Conduction-band electrons in Zn2(BO3)(OH) (space group P21, No. 4) was studied in r2SCAN + SOC, where its 900 K Seebeck coefficient when doped to 1e+18 carriers per cubic centimeter equals -540 uV/K, its 900 K Seebeck coefficient when doped to 1e+19 carriers per cubic centimeter equals -343 uV/K and its 900 K Seebeck coefficient when doped to 1e+20 carriers per cubic centimeter equals -160 uV/K.
Within r2SCAN + SOC, p-type carriers in NaAlO2 (space group Pna21, No. 33) is found to have a 900 K Seebeck coefficient when doped to 1e+18 carriers per cubic centimeter of 863 uV/K, a 900 K Seebeck coefficient when doped to 1e+19 carriers per cubic centimeter of 665 uV/K, a 900 K Seebeck coefficient when doped to 1e+20 carriers per cubic centimeter of 467 uV/K and a 900 K Seebeck coefficient when doped to 1e+21 carriers per cubic centimeter of 268 uV/K.
Within HSE06 + SOC, conduction-band electrons in Ba3SrTa2O9 (space group P63/m, No. 176) is found to have a 900 K Seebeck coefficient when doped to 1e+18 carriers per cubic centimeter of -728 uV/K, a 900 K Seebeck coefficient when doped to 1e+19 carriers per cubic centimeter of -531 uV/K, a 900 K Seebeck coefficient when doped to 1e+20 carriers per cubic centimeter of -336 uV/K and a 900 K Seebeck coefficient when doped to 1e+21 carriers per cubic centimeter of -161 uV/K.
Conduction-band electrons in LuSF (space group R-3m, No. 166) was studied in HSE06 + SOC, where its 900 K Seebeck coefficient when doped to 1e+18 carriers per cubic centimeter equals -676 uV/K, its 900 K Seebeck coefficient when doped to 1e+19 carriers per cubic centimeter equals -478 uV/K, its 900 K Seebeck coefficient when doped to 1e+20 carriers per cubic centimeter equals -283 uV/K and its 900 K Seebeck coefficient when doped to 1e+21 carriers per cubic centimeter equals -116 uV/K.
P-type carriers in CsNa3Li12Ge4O16 (space group I4/m, No. 87) was studied in HSE06 + SOC, where its 900 K Seebeck coefficient when doped to 1e+18 carriers per cubic centimeter equals 808 uV/K, its 900 K Seebeck coefficient when doped to 1e+19 carriers per cubic centimeter equals 610 uV/K, its 900 K Seebeck coefficient when doped to 1e+20 carriers per cubic centimeter equals 412 uV/K and its 900 K Seebeck coefficient when doped to 1e+21 carriers per cubic centimeter equals 217 uV/K.
Within r2SCAN + SOC, p-type carriers in CuInSiTe4 (space group I-4, No. 82) (remark: The undoped crystal's own electrons and holes change the coefficient by 10 μV/K or more up to 10¹⁸ per cm³ at 900 K, and the second set's often at heavier doping and lower temperature too. Those values hang on the gap, and on giving electrons and holes the same relaxation time. r2SCAN usually makes a gap too narrow. HSE06 gives these bands a gap of 1.51 eV) is found to have a 900 K Seebeck coefficient when doped to 1e+18 carriers per cubic centimeter of 614 uV/K, a 900 K Seebeck coefficient when doped to 1e+19 carriers per cubic centimeter of 469 uV/K, a 900 K Seebeck coefficient when doped to 1e+20 carriers per cubic centimeter of 289 uV/K and a 900 K Seebeck coefficient when doped to 1e+21 carriers per cubic centimeter of 140 uV/K.
Conduction-band electrons in LiZnN (space group F-43m, No. 216) was studied in HSE06 + SOC, where its 900 K Seebeck coefficient when doped to 1e+18 carriers per cubic centimeter equals -428 uV/K, its 900 K Seebeck coefficient when doped to 1e+19 carriers per cubic centimeter equals -237 uV/K and its 900 K Seebeck coefficient when doped to 1e+20 carriers per cubic centimeter equals -88 uV/K.
Holes in cubic NiP2 (space group Pa-3) was studied in HSE06 + SOC, where its 900 K Seebeck coefficient when doped to 1e+18 carriers per cubic centimeter equals 111 uV/K, its 900 K Seebeck coefficient when doped to 1e+19 carriers per cubic centimeter equals 114 uV/K, its 900 K Seebeck coefficient when doped to 1e+20 carriers per cubic centimeter equals 135 uV/K and its 900 K Seebeck coefficient when doped to 1e+21 carriers per cubic centimeter equals 127 uV/K.
Within HSE06 + SOC, p-type carriers in AgHgSbSe2 (space group P21/m, No. 11) is found to have a 900 K Seebeck coefficient when doped to 1e+18 carriers per cubic centimeter of -62 uV/K, a 900 K Seebeck coefficient when doped to 1e+19 carriers per cubic centimeter of 57 uV/K, a 900 K Seebeck coefficient when doped to 1e+20 carriers per cubic centimeter of 168 uV/K and a 900 K Seebeck coefficient when doped to 1e+21 carriers per cubic centimeter of 99 uV/K.
Within HSE06 + SOC, p-type carriers in Cs3As5O9 (space group P31m, No. 157) is found to have a 900 K Seebeck coefficient when doped to 1e+18 carriers per cubic centimeter of 778 uV/K, a 900 K Seebeck coefficient when doped to 1e+19 carriers per cubic centimeter of 580 uV/K, a 900 K Seebeck coefficient when doped to 1e+20 carriers per cubic centimeter of 381 uV/K and a 900 K Seebeck coefficient when doped to 1e+21 carriers per cubic centimeter of 177 uV/K.
P-type carriers in Sb4O5Cl2 (space group P21/c, No. 14) was studied in r2SCAN + SOC, where its 900 K Seebeck coefficient when doped to 1e+18 carriers per cubic centimeter equals 608 uV/K, its 900 K Seebeck coefficient when doped to 1e+19 carriers per cubic centimeter equals 411 uV/K, its 900 K Seebeck coefficient when doped to 1e+20 carriers per cubic centimeter equals 229 uV/K and its 900 K Seebeck coefficient when doped to 1e+21 carriers per cubic centimeter equals 114 uV/K.
Within HSE06 + SOC, conduction-band electrons in Ca5Si2N6 (space group C2/c, No. 15) is found to have a 900 K Seebeck coefficient when doped to 1e+18 carriers per cubic centimeter of -563 uV/K, a 900 K Seebeck coefficient when doped to 1e+19 carriers per cubic centimeter of -368 uV/K, a 900 K Seebeck coefficient when doped to 1e+20 carriers per cubic centimeter of -193 uV/K and a 900 K Seebeck coefficient when doped to 1e+21 carriers per cubic centimeter of -87 uV/K.
Holes in SmCuP2 (space group I4/mmm) was studied in r2SCAN + SOC (remark: The undoped crystal's own electrons and holes change the coefficient by 10 μV/K or more up to 10²¹ per cm³ at 300 K, up to 10²¹ at 600 K and up to 10²¹ at 900 K, and the second set's often at heavier doping and lower temperature too. Those values, of which some even have their sign reversed, hang on the overlap, and on giving electrons and holes the same relaxation time. r2SCAN can close a real gap. In the DFT code and without spin-orbit coupling, HSE06 gives these bands no gap), where its 900 K Seebeck coefficient when doped to 1e+18 carriers per cubic centimeter equals -9 uV/K, its 900 K Seebeck coefficient when doped to 1e+19 carriers per cubic centimeter equals -9 uV/K, its 900 K Seebeck coefficient when doped to 1e+20 carriers per cubic centimeter equals -10 uV/K and its 900 K Seebeck coefficient when doped to 1e+21 carriers per cubic centimeter equals -20 uV/K.
P-type carriers in SrLaAgSeS2 (space group Cmcm, No. 63) was studied in HSE06 + SOC, where its 900 K Seebeck coefficient when doped to 1e+18 carriers per cubic centimeter equals 716 uV/K, its 900 K Seebeck coefficient when doped to 1e+19 carriers per cubic centimeter equals 518 uV/K, its 900 K Seebeck coefficient when doped to 1e+20 carriers per cubic centimeter equals 323 uV/K and its 900 K Seebeck coefficient when doped to 1e+21 carriers per cubic centimeter equals 147 uV/K.
Within HSE06 + SOC, conduction-band electrons in Na2ZnGeO4 (space group Pc, No. 7) is found to have a 900 K Seebeck coefficient when doped to 1e+18 carriers per cubic centimeter of -515 uV/K, a 900 K Seebeck coefficient when doped to 1e+19 carriers per cubic centimeter of -319 uV/K and a 900 K Seebeck coefficient when doped to 1e+20 carriers per cubic centimeter of -141 uV/K.
Within r2SCAN + SOC, conduction-band electrons in ferruccite (NaBF4) (space group Cmcm, No. 63) is found to have a 900 K Seebeck coefficient when doped to 1e+18 carriers per cubic centimeter of -577 uV/K, a 900 K Seebeck coefficient when doped to 1e+19 carriers per cubic centimeter of -380 uV/K and a 900 K Seebeck coefficient when doped to 1e+20 carriers per cubic centimeter of -191 uV/K.
Conduction-band electrons in Mg6ZrO8 (space group Fm-3m, No. 225) was studied in HSE06 + SOC, where its 900 K Seebeck coefficient when doped to 1e+18 carriers per cubic centimeter equals -528 uV/K, its 900 K Seebeck coefficient when doped to 1e+19 carriers per cubic centimeter equals -332 uV/K and its 900 K Seebeck coefficient when doped to 1e+20 carriers per cubic centimeter equals -149 uV/K.
P-type carriers in skippenite (Bi2TeSe2) was studied in HSE06 + SOC, where its 900 K Seebeck coefficient when doped to 1e+20 carriers per cubic centimeter equals 274 uV/K and its 900 K Seebeck coefficient when doped to 1e+21 carriers per cubic centimeter equals 156 uV/K.
Within HSE06 + SOC, conduction-band electrons in AgAlO2 (space group P63/mmc, No. 194) is found to have a 900 K Seebeck coefficient when doped to 1e+18 carriers per cubic centimeter of -587 uV/K, a 900 K Seebeck coefficient when doped to 1e+19 carriers per cubic centimeter of -390 uV/K and a 900 K Seebeck coefficient when doped to 1e+20 carriers per cubic centimeter of -202 uV/K.
Within r2SCAN + SOC, holes in Bi2(CO3)3 (space group I213) is found to have a 900 K Seebeck coefficient when doped to 1e+18 carriers per cubic centimeter of 776 uV/K, a 900 K Seebeck coefficient when doped to 1e+19 carriers per cubic centimeter of 578 uV/K, a 900 K Seebeck coefficient when doped to 1e+20 carriers per cubic centimeter of 380 uV/K and a 900 K Seebeck coefficient when doped to 1e+21 carriers per cubic centimeter of 184 uV/K.
Within r2SCAN + SOC, holes in Zn2MoO4(TeO3) (space group P21) (remark: The holes are so heavy that they may hop rather than move in bands, which the calculation assumes) is found to have a 900 K Seebeck coefficient when doped to 1e+18 carriers per cubic centimeter of 855 uV/K, a 900 K Seebeck coefficient when doped to 1e+19 carriers per cubic centimeter of 656 uV/K, a 900 K Seebeck coefficient when doped to 1e+20 carriers per cubic centimeter of 458 uV/K and a 900 K Seebeck coefficient when doped to 1e+21 carriers per cubic centimeter of 259 uV/K.
Conduction-band electrons in Y3Rh9Sn3Si2 (space group P-62m, No. 189) was studied in r2SCAN + SOC (remark: The undoped crystal's own electrons and holes change the coefficient by 10 μV/K or more up to 10²¹ per cm³ at 300 K, up to 10²¹ at 600 K and up to 10²¹ at 900 K, and the second set's often at heavier doping and lower temperature too. Those values hang on the overlap, and on giving electrons and holes the same relaxation time. HSE06 gives these bands no gap), where its 900 K Seebeck coefficient when doped to 1e+18 carriers per cubic centimeter equals -12 uV/K, its 900 K Seebeck coefficient when doped to 1e+19 carriers per cubic centimeter equals -12 uV/K, its 900 K Seebeck coefficient when doped to 1e+20 carriers per cubic centimeter equals -14 uV/K and its 900 K Seebeck coefficient when doped to 1e+21 carriers per cubic centimeter equals -27 uV/K.
Within r2SCAN + SOC, conduction-band electrons in Cs3CdCl5 (space group I4/mcm, No. 140) is found to have a 900 K Seebeck coefficient when doped to 1e+18 carriers per cubic centimeter of -566 uV/K, a 900 K Seebeck coefficient when doped to 1e+19 carriers per cubic centimeter of -368 uV/K, a 900 K Seebeck coefficient when doped to 1e+20 carriers per cubic centimeter of -181 uV/K and a 900 K Seebeck coefficient when doped to 1e+21 carriers per cubic centimeter of -27 uV/K.
Within HSE06 + SOC, p-type carriers in SrAg2SnSe4 (space group I222, No. 23) is found to have a 900 K Seebeck coefficient when doped to 1e+18 carriers per cubic centimeter of 324 uV/K, a 900 K Seebeck coefficient when doped to 1e+19 carriers per cubic centimeter of 313 uV/K and a 900 K Seebeck coefficient when doped to 1e+20 carriers per cubic centimeter of 140 uV/K.